Calculated properties

According to PBEsol+DMFT, Heusler MnCo2Si (Fm-3m) (-1% biaxial strain in the (001) plane) has a largest lasting moment of a d shell in the paramagnet of 3.271 μB and a largest instantaneous moment of a d shell of 3.476 μB.

According to PBEsol+DMFT, trigonal Cu4 In3 Mn1 (P3m1, No. 156) (using the AgCu4In3 cell parameters) has a largest lasting moment of a d shell in the paramagnet of 3.808 μB and a largest instantaneous moment of a d shell of 3.896 μB.

According to PBEsol+DMFT, Ti4V2CN (P-3m1) has a largest lasting moment of a d shell in the paramagnet of 0.900 μB, a largest instantaneous moment of a d shell of 2.228 μB and a mass enhancement of the quasiparticles of 1.546.

According to PBEsol+DMFT, MoPtSe3Te (Cm) has a largest lasting moment of a d shell in the paramagnet of 0.359 μB, a largest instantaneous moment of a d shell of 1.836 μB and a mass enhancement of the quasiparticles of 1.166.